AMSET without the carriers' screening of phonons (r2SCAN's bands fitted to HSE06's, with spin-orbit coupling) run on CsZn4P3 in P4/mmm finished: ratio of POP to total scattering rate for electrons in the pristine crystal at T = 900 K = 89 %, n-type power factor anisotropy at 900 K (AMSET, best-axis peak over worst-axis value at the same doping) = 200.4, peak n-type thermoelectric power factor S²σ at 900 K along the most favorable axis, from AMSET = 8.4 μW/(cm K²), AMSET n-type conductivity at 900 K for n = 10¹⁹ cm⁻³ = 35 S/cm, μn from AMSET at 900 K and 10¹⁹ electrons/cm³ = 22 cm²/Vs